zinc-blende CdTe, gallium-for-cadmium substitution paired with a silver-for-cadmium substitution (Ga_Cd–Ag_Cd) by HSE06 -> total magnetization for charge state q = 0 0 μB
o-HfO2 (Pca2_1), yttrium-for-hafnium substitution paired with a scandium-for-hafnium substitution (Y_Hf–Sc_Hf) by HSE06 (remark: the host may rearrange around Sc_Hf–Y_Hf(+1); a lower state of Sc_Hf–Y_Hf(+1) may be missing) -> total magnetization for charge state q = +1 1 μB
ordered Hf0.5Zr0.5O2 (Pc), aluminum-for-zirconium substitution (Al_Zr), ordered arrangement of the alloy atoms by HSE06 -> total magnetization for charge state q = 0 1 μB, total magnetization for charge state q = -1 0 μB
bixbyite In2O3, interstitial hydrogen paired with a tin-for-indium substitution (H_i–Sn_In) by HSE06 -> total magnetization for charge state q = +2 0 μB
monoclinic Ga2O3, oxygen vacancy paired with a carbon-for-oxygen substitution (V_O–C_O) by HSE06 (remark: C_O–v_O(+6) may not be converged; the host may rearrange around C_O–v_O(+6)) -> total magnetization for charge state q = +6 0 μB
hexagonal La2O3 (P-3m1), oxygen vacancy paired with a hafnium-for-lanthanum substitution (V_O–Hf_La) by HSE06 -> total magnetization for charge state q = +2 1 μB
cubic BN, nitrogen–boron divacancy (V_N–V_B) by HSE06 -> total magnetization for charge state q = +2 2 μB, total magnetization for charge state q = +1 1 μB, total magnetization for charge state q = 0 0 μB, total magnetization for charge state q = -1 1 μB, total magnetization for charge state q = -2 0 μB
anatase TiO2, yttrium-for-titanium substitution paired with a niobium-for-titanium substitution (Y_Ti–Nb_Ti) by HSE06 (remark: the host may rearrange around Nb_Ti–Y_Ti(+2)) -> total magnetization for charge state q = +2 2 μB